Computed values

formula	symmetry	system	theory	remark	mean distance to the nearest neighbour [Å]	shortest distance from Br to its first shell of neighbours [Å]	longest distance from Br to its first shell of neighbours [Å]
Mn2Fr2BrCl5	Amm2	+2.4% [100] uniaxial strain, lateral dimensions fixed	HSE	not the ground state	2.818	2.734	2.734